Computed values

Formula & Space group & System & Functional & Remark & Result \\
\hline
intermetallic Ba$_3$Au$_4$Zn$_2$ & C2/m & - & DFT-r2SCAN & - & ΔE$_f$ -0.68 eV per atom \\
I-42d ZnCN$_2$ (110)/P-4m2 InGaP$_2$ (100) [zincblende (110)] stack & - & - & r²SCAN+rVV10 & - & ideal work of separation 0.497 J/m^2; minimum interfacial distance 2.29 angstrom; interface dipole potential 0.195 eV \\
kukharenkoite-(La) (Ba$_2$La(CO$_3$)$_3$F) & - & at a temperature of 300 K & DFT-r2SCAN & - & wavenumber below which modes carry 50% of the heat in a polycrystal with 100 nm grains 53 cm⁻¹ \\
intermetallic Pd$_4$AuIn & C2/m & - & DFT-r2SCAN & - & 5p-projected electron count per In site in the occupied bands 2.0; band center ε_5p − E$_F$ of occupied In states -3.80 eV \\
intermetallic CdScPdNi & F-43m & - & r²SCAN-L & - & ΔE$_f$ -0.46 eV per atom \\
rubidium copper indium bromide RbCuInBr$_6$ & P1 & - & r²SCAN+rVV10 & - & effective mass of holes at 8° to the b-axis 5.2 m_0; hole effective mass at 19° from the normal to the bc plane 17 m_0; hole effective mass at 17° from the c axis 22 m_0 \\
rubidium nickel chromium fluoride RbNiCrF$_6$ & P312 & - & r²SCAN+U & - & effective mass of electrons in the (001) plane 17 m_0; effective mass of electrons along the crystallographic c axis 19 m_0 \\
TiBr$_2$Cl & Amm2 & - & r²SCAN+U+rVV10 & - & EFG tensor eigenvalue V$_{zz}$ for Ti -9.34 ×10²¹ V/m²; asymmetry parameter of the electric field gradient at Ti 0.06; size of the Ti NMR quadrupolar coupling C$_Q$ 55.8 MHz; highest zero-field quadrupole resonance frequency of the Ti nuclei 11.9 MHz; EFG tensor eigenvalue V$_{zz}$ for Cl -7.02 ×10²¹ V/m²; asymmetry parameter of the electric field gradient at Cl 0.22 \\
rubidium silver actinium fluoride RbAgAc$_2$F$_8$ & Pmmm & - & DFT-r2SCAN & - & electron effective mass along the b axis 0.60 m_0; a-axis electron effective mass 0.61 m_0; effective mass of electrons along the crystallographic c axis 0.78 m_0 \\
LiBO$_2$ (lithium metaborate) & I-42d & (110) face & DFT-r2SCAN & - & surface energy per unit area 0.89 J/m^2 \\
Ta$_5$Ge$_3$C & P6$_3$/mcm & - & DFT-r2SCAN & - & Fermi-level density of states 0.31 per eV per atom \\
Bi4Se5S & C2/m & holes & HSE06 + SOC & - & peak relaxation-time-normalized power factor at 300 K 16 ×10¹⁰ W/(m K² s); peak relaxation-time-normalized power factor at 600 K 28 ×10¹⁰ W/(m K² s); peak relaxation-time-normalized power factor at 900 K 33 ×10¹⁰ W/(m K² s) \\
film of PtSn on ZnO (10-10) & - & - & r²SCAN with HSE06 band edges & this method failed its lab check & electron Schottky barrier 0.22 eV; hole Schottky barrier 2.28 eV \\
NaEuPO4 & Cmcm & - & DFT-r2SCAN & - & hole effective mass along the c axis 6.1 m_0 \\
defect chalcopyrite HgGa2Te4 & I-4 & - & r²SCAN+rVV10 and r²SCAN & - & vibrational frequency with the highest IR intensity 194 cm⁻¹; infrared intensity I$_{IR}$ of the strongest IR-active phonon 281 km/mol; sum of IR intensities 1057 km/mol; ω$_{LO}$,max 225 cm⁻¹ \\
intermetallic Sc$_8$Fe$_3$RuPd$_4$ & I4/mmm & at 9 GPa & DFT-r2SCAN & - & V/N 15.5 Å³/atom \\